Calculated properties

formula; symmetry; functional; result
Ti₂Rh; I4/mmm; r2SCAN; "F_vib(50 K) 40 meV/atom; F_vib(100 K) 38 meV/atom; F_vib(200 K) 25 meV/atom; F_vib(298 K) 1 meV/atom; F_vib(600 K) -111 meV/atom; F_vib(1000 K) -319 meV/atom"
Pt₄Ge; Cmmm; r2SCAN; formation enthalpy -0.24 eV per atom
P4/mmm FePd(001) on Fm-3m Co2FeSi(100); -; r2SCAN+rVV10; shortest interatomic distance across the interface 2.46 Å
Zr3NiPt2Zn2Al; Amm2; r2SCAN; "elastic modulus c44 56.4 GPa; elastic modulus c55 82.8 GPa; elastic modulus c66 83.3 GPa"